La2RuZn16 in R3m / r2SCAN meta-GGA / average QTAIM charge of La 1.41 e / average QTAIM charge of Ru -0.69 e / average QTAIM charge of Zn -0.13 e
YNbO4 in I41/amd, +1.5% shear strain between [100] and [001] / r2SCAN+D3(BJ)-ATM / ε$_{∞}$ (isotropic average) 3.770 / direction-averaged n(0) 1.942
Gd4B4O11F2 in C2/c / r2SCAN meta-GGA / d$_{NN}$(B–O) 1.36 Å / d$_{NN}$(Gd–O) 2.30 Å / d$_{NN}$(Gd–F) 2.43 Å
Ir$_{4}$Ni$_{5}$W in P-1, no. 2 / r2SCAN meta-GGA / total magnetic moment per atom 0.27 μB/atom